Ni3Ga2S2 (R-3m, no. 166)
functional: r²SCAN
R at λ = 450 nm: 41 %
R at λ = 550 nm: 43 %
R at λ = 633 nm: 45 %
R at λ = 650 nm: 45 %